Formula, Space group, System, Functional, Volume per atom [A^3/atom]
Cd2Hg2ZnS5, "R3m, no. 160", +0.75% biaxial strain in the (0001) plane, Stillinger-Weber (force field), 24
MgAl4SiP6, "I212121, no. 24", -, r2SCAN, 21
Y3CuZn2, "P4/mmm, no. 123", -, r2SCAN+D3(BJ), 22
Ti4AuAg, "P4/mmm, no. 123", -, PBEsol, 17